Simulation summary

formula  space group  case  method  remark  result
Zn₃TeS₂  Cc, #9  S_Zn defect, Wyckoff position 4a at (0.04, 0.4, 0.03), chemical potentials most favourable to the defect  r²SCAN with HSE06 band edges  -  energy of defect formation with the Fermi level at the gap centre 3.15 eV
BaPb  Cmcm, #63  -  r²SCAN + spin-orbit coupling  The undoped crystal's own electrons and holes change the coefficient by 10 μV/K or more up to 10²¹ per cm³ at 300 K, up to 10²¹ at 600 K and up to 10²¹ at 900 K, and the second set's often at heavier doping and lower temperature too. Those values, of which some even have their sign reversed, hang on the overlap, and on giving electrons and holes the same relaxation time. r2SCAN can close a real gap. HSE06 gives these bands no gap  a-axis Seebeck coefficient αa (undoped, T = 300 K) 2 μV K⁻¹; a-axis Seebeck coefficient αa (undoped, T = 600 K) 8 μV K⁻¹; a-axis Seebeck coefficient αa (undoped, T = 900 K) 14 μV K⁻¹; intrinsic Seebeck coefficient along the b axis at 300 K -40 μV K⁻¹; intrinsic Seebeck coefficient along the b axis at 600 K -84 μV K⁻¹; intrinsic Seebeck coefficient along the b axis at 900 K -118 μV K⁻¹
RuAl₂  I4/mmm, #139  Cd_Al defect, 1-in-32 replacement  r²SCAN  -  substitution energy 2.20 eV
LiCaYBr₆  P3̄1c, #163  Li_Ca defect, under the most favorable growth conditions for the defect  r²SCAN+rVV10 with HSE06 band edges  further charges may be stable  formation energy (charge +1, Fermi level at VBM) 1.79 eV; formation energy (charge 0, Fermi level at VBM) 1.62 eV; formation energy (charge -1, Fermi level at VBM) 2.76 eV
Hf8Ti3Ta5Al12  P6mm  -  r²SCAN  -  Young's modulus 252 GPa
BaSrGa₂Al₂  P4mm, #99  -  r²SCAN  -  absorptive part ε2 of the interband dielectric function averaged from 800 to 2500 nm 17
Pr4Mg5Ge6  Cmc21  -  r²SCAN  -  n(Pr 5d) per atom summed over filled states 2.2; Pr 5d-band center vs. EF (occupied states) -2.31 eV; n(Ge 4s) per atom summed over filled states 1.5; Ge 4s-band center vs. EF (occupied states) -8.45 eV; n(Ge 4p) per atom summed over filled states 3.6; Ge 4p-band center vs. EF (occupied states) -2.18 eV
Mn₂TiGa  P4/mmm, #123  XPS Ga 2p signal, reference: gallium, in space group 64  r²SCAN  -  electron binding energy with the Fermi level taken as zero 1115.90 eV; binding energy shift ΔEB -0.50 eV; initial-state contribution to the core-level shift -0.52 eV; core-hole screening contribution to the binding energy shift 0.02 eV
Mg₂IrPd  Fm3̄m, #225  -  r²SCAN  -  5d-projected local density of states at the Fermi level per eV per iridium atom 0.63; 4d-projected local density of states at the Fermi level per eV per palladium atom 0.24
Y₂NiCu  Amm2, #38  -  r²SCAN  -  4d-projected local density of states at the Fermi level per eV per yttrium atom 0.80; 3d-projected local density of states at the Fermi level per eV per nickel atom 0.25; 3d-projected local density of states at the Fermi level per eV per copper atom 0.065
MnIn₄SnS₈  R3m, #160  temp. 600 K  r²SCAN  -  third-order force as a percentage of the second-order force for classical thermal displacements 28; percentage of the inverse lifetime of heat-carrying phonons due to four-phonon collisions 13; percentage contribution of tunneling to thermal conductivity 24
SrPt₃Sb₂  C2/m, #12  -  r²SCAN  -  formation energy from the elements -0.73 eV per atom
C₁₄H₂₆N₄O₈S  P1, #1  -  r²SCAN+rVV10  -  calculated VBM–CBM gap 4.99 eV
Sr₄SbAsO  I4mm, #107  -  r²SCAN+rVV10  -  calculated minimum direct band gap 1.51 eV; calculated SOC-corrected band gap 1.34 eV
TbBi2O4Br  P4/mmm  Tb vacancy, in the growth that favours it most  r²SCAN with HSE06 band edges  further charges may be stable  formation energy (charge +2, Fermi level at VBM) 5.23 eV; formation energy (charge +1, Fermi level at VBM) 5.56 eV; formation energy (charge 0, Fermi level at VBM) 6.30 eV; formation energy (charge -1, Fermi level at VBM) 7.17 eV; formation energy (charge -2, Fermi level at VBM) 7.38 eV
TaNb₂B₆  P6/mmm, #191  -  r²SCAN  -  DOS at the Fermi level 0.32 per eV per atom